First-principles data

[PET-OMat-S (machine-learned potential)] KHClI (Pm): volume = 39.0 Å³/atom